Simulation summary

compound, space group, method, Ti 3d partial density of states at the Fermi level per eV per Ti atom, V 3d partial density of states at the Fermi level per eV per V atom, Ga 4s partial density of states at the Fermi level per eV per Ga atom, Ga 4p partial density of states at the Fermi level per eV per Ga atom
TiV2Ga3, "Cmmm, no. 65", r2SCAN, 0.63, 0.66, 0.011, 0.12